DFT results

| Formula | Space group | Case | Theory | Remark | E$_{f}$ [eV atom⁻¹] | observed |
|---|---|---|---|---|---|---|
| intermetallic Pd$_{7}$Cu$_{4}$Zn | P-3m1 | - | r²SCAN | - | -0.17 | - |
| lanthanum iridium fluoride LaIrF$_{7}$ | P2$_{1}$/c | - | r²SCAN | - | -2.91 | - |
| GaBeAsTe | P3m1 | - | HSEsol | - | -0.45 | - |
| GaGeSb | P-3m1 | - | MS1 | - | -0.02 | - |
| Ba2CrNbSO5 | I4mm | - | DFT-LDA | not the ground state; doubtful: it includes the strain energy of another functional's geometry | -2.77 | - |
| Si$_{7}$Se$_{12}$S$_{2}$ | I-4 | - | HSE | - | -0.55 | - |
| manganese molybdenum oxide MnMo$_{2}$O$_{4}$ | Ima2 | - | HSE | - | -1.78 | - |
| Pd2B | I4/mcm | - | PET-OMat-S (machine-learned potential) | - | -0.09 | - |
| Be2SnGeAs4 | I-4 | - | HSE | - | -0.25 | - |
| YScSi$_{2}$O$_{7}$ | C2/m | random mixed crystal | r²SCAN | - | -3.46 | - |
| Nb$_{2}$CP | P6$_{3}$/mmc | - | r²SCAN | - | -0.89 | - |
| Al$_{2}$Y$_{6}$CO | Fm-3m | - | r²SCAN | - | -1.05 | - |
| perovskite ZnKF$_{3}$ | - | - | RPBE | - | -2.45 | - |
| Ca$_{4}$N$_{2}$HBr | R-3m | - | HSE | doubtful: it includes the strain energy of another functional's geometry | -1.15 | - |
| iron gallium silicide FeGaSi | F-43m | - | HSE | doubtful: a missing or small moment may come from starting with too little spin, or none | 0.47 | - |
| barium uranium lithium sulfide Ba$_{2}$ULi$_{2}$S$_{5}$ | C2/m | - | PET-OMat-S+D3(BJ) (machine-learned potential) | - | -1.83 | - |
| TlAs$_{4}$O$_{6}$I | P6/mmm | - | r2SCAN+rVV10 | - | -1.21 | - |
| Ge$_{3}$S$_{3}$SeTe$_{2}$ | P31m | - | HSE06+D3(BJ) | - | -0.12 | - |
| C$_{28}$H$_{22}$CuN$_{8}$O$_{6}$ | P-1 | - | r2SCAN+rVV10 | - | -0.19 | - |
| Al$_{2}$Ga$_{2}$P$_{3}$Sb | P3m1 | - | PET-OMAD-S (machine-learned potential) | - | -0.35 | - |
| intermetallic RuPtNi$_{2}$Al$_{2}$ | P4mm | - | r2SCAN+rVV10 | - | -0.42 | - |
| sodium lithium thorium fluoride NaLiThF$_{6}$ | P4$_{2}$nm | - | r²SCAN | - | -3.75 | - |
| CaC2-type GdC$_{2}$ | - | - | r2SCAN+D3 | - | -0.32 | formation enthalpy = -101.2 kJ/mol (298 K, solid-state galvanic cell) |
| Mg6Rh2Au | P-3m1 | - | r²SCAN | - | -0.39 | - |